ScHfCoRh (F-43m) / DFT-r2SCAN / reflectance (λ = 450 nm) 43 % / reflectance (λ = 550 nm) 45 % / reflectance (λ = 633 nm) 50 % / reflectance (λ = 650 nm) 49 %
La3Pt2Si3 (Cmcm) / DFT-r2SCAN / reflectance (λ = 450 nm) 40 % / reflectance (λ = 550 nm) 42 % / reflectance (λ = 633 nm) 46 % / reflectance (λ = 650 nm) 46 %
Ti2C (Pnma, No. 62) / DFT-r2SCAN / reflectance (λ = 450 nm) 42 % / reflectance (λ = 550 nm) 39 % / reflectance (λ = 633 nm) 42 % / reflectance (λ = 650 nm) 43 %
La2IrPdGe4 (Amm2, No. 38) / DFT-r2SCAN / reflectance (λ = 450 nm) 42 % / reflectance (λ = 550 nm) 45 % / reflectance (λ = 633 nm) 48 % / reflectance (λ = 650 nm) 49 %
Mo3PtB3 (Cmcm, No. 63) / DFT-r2SCAN / reflectance (λ = 450 nm) 53 % / reflectance (λ = 550 nm) 60 % / reflectance (λ = 633 nm) 61 % / reflectance (λ = 650 nm) 61 %
UFe3B2 (P6/mmm, No. 191) / DFT-r2SCAN / reflectance (λ = 450 nm) 53 % / reflectance (λ = 550 nm) 54 % / reflectance (λ = 633 nm) 60 % / reflectance (λ = 650 nm) 60 %
YIrIn2 (Cmcm, No. 63) / DFT-r2SCAN / reflectance (λ = 450 nm) 51 % / reflectance (λ = 550 nm) 51 % / reflectance (λ = 633 nm) 51 % / reflectance (λ = 650 nm) 51 %
BiSc4N3 (P63/mmc, No. 194) / DFT-r2SCAN / reflectance (λ = 450 nm) 26 % / reflectance (λ = 550 nm) 39 % / reflectance (λ = 633 nm) 52 % / reflectance (λ = 650 nm) 56 %